DFT results

CoO₉P₃ (space group P2₁2₁2₁) by r2SCAN+U -> average atomic basin volume of cobalt from Bader analysis 7.5 Å³, average atomic basin volume of phosphorus from Bader analysis 2.8 Å³, average atomic basin volume of oxygen from Bader analysis 14.9 Å³
Na3Sm4BiRh5Ta3O24 (space group P21/m) by r2SCAN, of the electrons alone, at long wavelengths -> refractive index 2.682, optical birefringence 0.066